Simulation summary

| Crystal | Symmetry | Method | Result |
|---|---|---|---|
| MgGeTeO6 | P-31c | DFT (r2SCAN) | rms displacement of Mg along c at 298 K 0.077 Å; square root of the mean-square displacement (MSD) of Mg along an axis normal to c at 298 K 0.080 Å; rms displacement of Ge along c at 298 K 0.069 Å; square root of the mean-square displacement (MSD) of Ge along an axis normal to c at 298 K 0.054 Å; rms displacement of Te along c at 298 K 0.062 Å; square root of the mean-square displacement (MSD) of Te along an axis normal to c at 298 K 0.050 Å |
| BaBi6O4(PO4)4 | P-1 | DFT (r2SCAN) | rms displacement of P along the a axis at 298 K 0.079 Å; u_rms(P) along b at 298 K 0.082 Å; rms displacement of P along c at 298 K 0.083 Å; rms displacement of O along the a axis at 298 K 0.108 Å; u_rms(O) along b at 298 K 0.110 Å; rms displacement of O along c at 298 K 0.106 Å |
| Sr5O(PO4)3 | P63/m | DFT (r2SCAN) | rms displacement of Sr along c at 298 K 0.081 Å; square root of the mean-square displacement (MSD) of Sr along an axis normal to c at 298 K 0.094 Å; rms displacement of P along c at 298 K 0.072 Å; square root of the mean-square displacement (MSD) of P along an axis normal to c at 298 K 0.075 Å; rms displacement of O along c at 298 K 0.127 Å; square root of the mean-square displacement (MSD) of O along an axis normal to c at 298 K 0.112 Å |
| Ag2CdSnTe3S | Cm | r2SCAN+rVV10 | rms displacement of Ag along the a axis at 298 K 0.211 Å; u_rms(Ag) along b at 298 K 0.196 Å; rms displacement of Ag along c at 298 K 0.213 Å; rms displacement of Cd along the a axis at 298 K 0.159 Å; u_rms(Cd) along b at 298 K 0.154 Å; rms displacement of Cd along c at 298 K 0.173 Å |
| Zn(BF4)2 | C2/c | r2SCAN+rVV10 | rms displacement of F along the a axis at 298 K 0.164 Å; u_rms(F) along b at 298 K 0.187 Å; rms displacement of F along c at 298 K 0.149 Å |
| SrLa2ZrO6 | R3 | DFT (r2SCAN) | rms displacement of Sr along c at 298 K 0.090 Å; square root of the mean-square displacement (MSD) of Sr along an axis normal to c at 298 K 0.079 Å; rms displacement of La along c at 298 K 0.088 Å; square root of the mean-square displacement (MSD) of La along an axis normal to c at 298 K 0.076 Å; rms displacement of Zr along c at 298 K 0.076 Å; square root of the mean-square displacement (MSD) of Zr along an axis normal to c at 298 K 0.065 Å |
| Gd4Hf3O12 | P-1 | DFT (r2SCAN) | rms displacement of Gd along the a axis at 298 K 0.065 Å; u_rms(Gd) along b at 298 K 0.059 Å; rms displacement of Gd along c at 298 K 0.063 Å; rms displacement of Hf along the a axis at 298 K 0.056 Å; u_rms(Hf) along b at 298 K 0.056 Å; rms displacement of Hf along c at 298 K 0.063 Å |
| MgZn7O8 | Cm | DFT (r2SCAN) | rms displacement of O along the a axis at 298 K 0.085 Å; u_rms(O) along b at 298 K 0.084 Å; rms displacement of O along c at 298 K 0.084 Å |
| Lu5Ru2O12 | C2/m | DFT (r2SCAN) | rms displacement of Lu along the a axis at 298 K 0.059 Å; u_rms(Lu) along b at 298 K 0.064 Å; rms displacement of Lu along c at 298 K 0.061 Å; rms displacement of Ru along the a axis at 298 K 0.051 Å; u_rms(Ru) along b at 298 K 0.051 Å; rms displacement of Ru along c at 298 K 0.056 Å |
| Sr3Mg2Cu2P4 | P-3m1 | DFT (r2SCAN) | rms displacement of P along c at 298 K 0.089 Å; square root of the mean-square displacement (MSD) of P along an axis normal to c at 298 K 0.079 Å |
| Rb2SnO2 | P212121 | DFT (r2SCAN) | rms displacement of Rb along the a axis at 298 K 0.163 Å; u_rms(Rb) along b at 298 K 0.151 Å; rms displacement of Rb along c at 298 K 0.149 Å; rms displacement of Sn along the a axis at 298 K 0.115 Å; u_rms(Sn) along b at 298 K 0.119 Å; rms displacement of Sn along c at 298 K 0.118 Å |
| AlOCl | Pmmn | r2SCAN+rVV10 | rms displacement of Al along the a axis at 298 K 0.067 Å; u_rms(Al) along b at 298 K 0.062 Å; rms displacement of Al along c at 298 K 0.096 Å; rms displacement of O along the a axis at 298 K 0.072 Å; u_rms(O) along b at 298 K 0.060 Å; rms displacement of O along c at 298 K 0.097 Å |
| Li5Sn2 | R-3m | DFT (r2SCAN) | rms displacement of Li along c at 298 K 0.160 Å; square root of the mean-square displacement (MSD) of Li along an axis normal to c at 298 K 0.151 Å; rms displacement of Sn along c at 298 K 0.101 Å; square root of the mean-square displacement (MSD) of Sn along an axis normal to c at 298 K 0.120 Å |
| YRu4Sn6 | I-42m | DFT (r2SCAN) | rms displacement of Y along c at 298 K 0.116 Å; square root of the mean-square displacement (MSD) of Y along an axis normal to c at 298 K 0.117 Å; rms displacement of Ru along c at 298 K 0.063 Å; square root of the mean-square displacement (MSD) of Ru along an axis normal to c at 298 K 0.070 Å; rms displacement of Sn along c at 298 K 0.079 Å; square root of the mean-square displacement (MSD) of Sn along an axis normal to c at 298 K 0.082 Å |
| chondrodite (Mg5Si2O8F2) | - | DFT (r2SCAN) | rms displacement of Mg along the a axis at 298 K 0.072 Å; u_rms(Mg) along b at 298 K 0.072 Å; rms displacement of Mg along c at 298 K 0.072 Å; rms displacement of Si along the a axis at 298 K 0.062 Å; u_rms(Si) along b at 298 K 0.053 Å; rms displacement of Si along c at 298 K 0.063 Å |
| CsTbCdTe3 | Cmcm | r2SCAN+rVV10 | rms displacement of Cd along the a axis at 298 K 0.128 Å; u_rms(Cd) along b at 298 K 0.154 Å; rms displacement of Cd along c at 298 K 0.118 Å; rms displacement of Te along the a axis at 298 K 0.115 Å; u_rms(Te) along b at 298 K 0.126 Å; rms displacement of Te along c at 298 K 0.115 Å |